Computed values

DFT-r2SCAN gives In2GaN3 (space group Cmc21) a total spin moment of 0.00 μB per formula unit.
DFT-r2SCAN predicts that ScRh3Be (space group Pm-3m) has a total magnetic moment per formula unit of 0.00 μB.
r²SCAN+rVV10 gives Cr1 Cs3 Sc2 Te6 (space group #12) a net moment of 3.0 μB/formula unit.
r²SCAN+rVV10 predicts that ZrGe3 (space group Cmcm) has a total magnetic moment of 0.00 μB per formula unit.
DFT (LDA) gives Co1 Ge1 (space group #221) a magnetic moment per formula unit of 0.52 μB.
OFR2 gives Mn1 Ru2 Sn1 (space group #225) (remark: not the ground state) a net magnetic moment of 3.09 μB/formula unit.
r²SCAN+U gives Ar2 F6 Fe1 Sc1 (space group #225) a total spin moment of 0.00 μB/formula unit.
r²SCAN+rVV10 gives K1 Nb1 Se2 (space group #160) a total spin moment of 0.00 μB per formula unit.
DFT-r2SCAN gives Co2 Ni1 Pd1 (space group #131) a net moment per formula unit of 5.03 μB.
PBEsol+SOC gives Ti3Ir2CoAl3 (space group P-62m) a net magnetic moment of 0.36 μB per formula unit.
DFT-PBE predicts that TaRuCoPt (space group P4mm) (remark: doubtful) has a total spin moment per formula unit of 0.15 μB.
r²SCAN+rVV10 predicts that Cs1 La3 Sn1 Te3 (space group #59) has a magnetic moment of 0.00 μB per formula unit.
r²SCAN+rVV10 gives Ba2 Hf1 Nb1 Te6 (space group #2) a total spin moment of 0.00 μB per formula unit.
DFT-r2SCAN predicts that Co2 Zr3 (space group #12) has a total magnetic moment of 0.46 μB per formula unit.
DFT-r2SCAN predicts that hexagonal GaTe (space group P63/mmc) has a net moment m per formula unit of 0.00 Bohr magnetons.
r²SCAN+U gives KAgNiF6 (space group F-43m) a magnetic moment of 0.00 μB/formula unit.